When Na2AgCuTe2 [P-6m2] is calculated with mBEEF, the cell volume V (Z = 1) is 152.4 Å³ and the volume per atom is 25.40 Å³.
We ran HSEsol on Li2SnS3 [C2/m] and found that its cell volume V (24 atoms) is 422.6 Å³ and its volume per atom is 17.61 Å³.
We ran r2SCAN+rVV10 on Ru3Sn2Si [Cmmm] and found that its cell volume V is 180.8 Å³, its number of atoms in the cell is 12 and its volume per atom is 15.07 Å³.
We ran r2SCAN on NpCl4 [I4_1/amd] and found that its cell volume V (20 atoms) is 526.8 Å³.
We ran r2SCAN on La3Au4Ga4 [Immm] and found that its cell volume V is 502.7 Å³, its number of formula units Z is 2 and its volume per atom is 22.85 Å³.
We ran r2SCAN+rVV10 on AlSnSbTe4 [R3m] and found that its cell volume V (hexagonal axes, Z = 3) is 638.1 Å³.
We ran r2SCAN on Sc2HfInC [P4/mmm] and found that its cell volume V is 92.30 Å³ and its number of atoms in the cell is 5.
We ran r2SCAN on CuAg3O2 [R-3m] and found that its cell volume V (hexagonal axes, 18 atoms) is 298.1 Å³ and its volume per atom is 16.56 Å³.